[r²SCAN] Sr3Co2Ga3 in C2/m: Fermi-level density of states = 0.65 per eV per atom
[r²SCAN] TlCu2Te2 in I4/mmm: DOS at the Fermi level (SOC included) = 0.35 per eV per atom
[HSE] tantalum(V) nitride (Ta3N5) in Cmcm: calculated band gap E_g = 2.22 eV
[r²SCAN] Cd4BeS5 in I-4: upper limit of the phonon spectrum = 507 cm^-1, maximum ω_LO(Γ) = 507 cm^-1, average phonon frequency = 213 cm^-1, equivalent Debye temperature for the first phonon frequency moment = 408 K, maximum phonon gap width Δω_max = 143 cm^-1, zero-point energy = 39.6 meV atom⁻¹
[HSE] ZrW2Te6 in P-31m: electronic density of states near the Fermi level (within about 0.4 eV) = 0.360 states/eV per atom
[HSE] disilicon dinitride oxide (Si2ON2) in Cmc21, vanadium incorporated on the Si sublattice: full width at half maximum of the emission band at room temperature for electron capture at charge 0 = 0.80 eV
[GGA-PBEsol] CaRh2GaSi in P4/nmm, (100) surface, 8.2 Å film: vacuum work function = 4.01 eV
[r²SCAN] SrPd5Te2 in Immm: average Bader volume of Sr = 19.3 Å^3, average Bader volume of Pd = 19.6 Å^3, average Bader volume of Te = 23.6 Å^3